Formula; Symmetry; System; Functional; Result
intermetallic BaCaZn2Cd2; P-3m1; -; DFT (r2SCAN); frequency of the lowest Γ-point optical mode (negative values denote imaginary frequencies) 57.04 cm-1
intermetallic NbRuMo; P3m1; -; DFT (PBEsol); frequency of the lowest Γ-point optical mode (negative values denote imaginary frequencies) 133.8 cm-1
CdAlGaSe3Te; P1; +3% biaxial strain in the (100) plane; DFT (PBEsol); "frequency of the lowest Γ-point optical mode (negative values denote imaginary frequencies) 56.27 cm-1; average ε_∞ 7.565; static refractive index n(0) averaged over directions 2.750"
ordered Ba0.5Sr0.5Te; R-3m; +1.5% strain applied along the [11-20] axis; PBEsol+D3; frequency of the lowest Γ-point optical mode (negative values denote imaginary frequencies) 83.60 cm-1